Calculated properties

According to HSE06 hybrid DFT, holes in NaTbSe2 (R-3m) has a highest power factor over relaxation time (with a coefficient of at least 100 microvolt per K, 300 K) of 15 ×10¹⁰ W/(m K² s). According to diffusion Monte Carlo on cohesion (with LDA's fixed nodes, against r2SCAN), Cs5CBr4 (P-1) has a correction by diffusion Monte Carlo to the cohesive energy of 0.11 eV per atom. At the RPA@r2SCAN level, chalcopyrite magnesium silicon nitride (I-42d) shows an energy of formation of -1.29 eV per atom. According to r2SCAN meta-GGA, AuNiF (Pmn2_1) has a mean phonon frequency (Ni) of 189 cm-1, a mean phonon frequency (Au) of 91 cm-1 and a mean phonon frequency (F) of 285 cm-1. At the r2SCAN meta-GGA level, AlY9Si3S21 (R3) shows a nearest neighbours (Si–S) of 2.10 Å, a nearest neighbours (Al–S) of 2.40 Å and a nearest neighbours (Y–S) of 2.65 Å. At the r2SCAN meta-GGA level, Pu3RhNa3S8 (R-3m) shows a field gradient Vzz (Na) of -0.39 ×10²¹ V/m², a field gradient's asymmetry (Na) of 0.70, a quadrupole coupling size (Na) of 0.980 MHz, a highest NQR line (Na) of 0.529 MHz, a field gradient Vzz (Rh) of -3.84 ×10²¹ V/m² and a field gradient's asymmetry (Rh) of 0.00. According to HSE06+SOC, Ca2Bi2Se5 (P-3m1) has a undoped conductivity over relaxation time (600 K) of 0.0022 ×10¹⁸ per Ω m s and a undoped conductivity over relaxation time (900 K) of 0.038 ×10¹⁸ per Ω m s. At the r2SCAN meta-GGA level, Bi2W3O16Te2 (C2/c) shows a mean phonon frequency (Bi) of 96 cm-1, a mean phonon frequency (W) of 197 cm-1, a mean phonon frequency (Te) of 179 cm-1 and a mean phonon frequency (O) of 440 cm-1. According to r2SCAN meta-GGA, Y6SiS4 (Cmcm) has a magnetisation of 0.034 T and a spin polarisation at Fermi level of 5 %. At the PET-OMat-S (machine-learned potential) level, InMoHf2 (P4/mmm) (at 4 GPa) shows a lowest optical phonon at the zone centre (negative if imaginary) of 89.23 cm⁻¹. According to r2SCAN+rVV10, amorphous Si0.69Ge0.31O2 (remark: a learned potential made the glass) has a density of 2.696 g/cm³, a Young's modulus of 58.840 GPa, a mean coordination of the cations of 4.010, a mean bond length of 1.660 Å and a formation energy of -2.579 eV/atom. According to r2SCAN meta-GGA, InCu2La8 (C2/m) has a plasma frequency of 2.43 eV, a rms Fermi velocity of 2.99 ×10⁵ m/s, a resistivity times mean free path of 26.1 ×10⁻¹⁶ Ω m², a lowest plasma frequency of 1.98 eV, a highest plasma frequency of 2.68 eV and a resistivity times mean free path along best axis of 20.6 ×10⁻¹⁶ Ω m². At the r2SCAN meta-GGA level, ZnCdO2(210) (Pmc2_1) (remark: perhaps lowered by a distortion) shows a surface energy of 1.02 J/m². According to r2SCAN meta-GGA, Bi6O8S (R-3) has a gap slope with pressure of -18.8 meV/GPa, a theoretical gap slope with log volume of 0.35 eV, a theoretical least direct gap slope with log volume of -0.22 eV and a hydrostatic bulk modulus of 18.4 GPa. At the r2SCAN+rVV10 with HSE06 band edges level, Pm-3m KMgF3(100) on Cmc21 Sr2Nb2O7(010), fit 2 shows a valence offset (film less substrate) of -1.71 eV and a conduction offset (film less substrate) of 4.03 eV. At the r2SCAN meta-GGA level, NaBiZn2F8 (Cmmm) shows a nearest neighbours (Zn–F) of 1.99 Å, a nearest neighbours (Bi–F) of 2.25 Å and a nearest neighbours (Na–F) of 2.25 Å. According to MACE-MPA-0 (machine-learned potential), AgIrS2 (R-3m) has a lowest optical phonon at the zone centre (negative if imaginary) of 45.26 cm⁻¹. According to r2SCAN+U, FeBa3Sb2O6 (C2/m) has an elastic constant (C11) of 156 GPa, an elastic constant (C12) of 48.6 GPa, an elastic constant (C13) of 36.8 GPa, an elastic constant (C22) of 140 GPa, an elastic constant (C23) of 34.2 GPa and an elastic constant (C33) of 161 GPa. According to r2SCAN meta-GGA, La2NiRh2Si3 (Amm2) has a bulk modulus of 127 GPa. At the r2SCAN meta-GGA level, Rh2Yb3H12 (P-3m1) shows a field gradient Vzz (Rh) of 0.53 ×10²¹ V/m² and a field gradient's asymmetry (Rh) of 0.00. At the HSE06 hybrid DFT level, NbTaHf (I4mm) shows a volume of 19.6 Å³ per atom. At the r2SCAN+rVV10 with HSE06 band edges level, Ca_Na in antifluorite sodium selenide (in the growth that favours it most) shows a formation energy with Fermi level in mid gap of -0.54 eV. According to r2SCAN meta-GGA, Cu9La2Ca (R-3m) has a resistivity times mean free path along worst axis of 33.2 ×10⁻¹⁶ Ω m². At the DFT (PBEsol) level, Ti2NiAl3 (R-3m) shows a lowest optical phonon at the zone centre (negative if imaginary) of 114.4 cm⁻¹.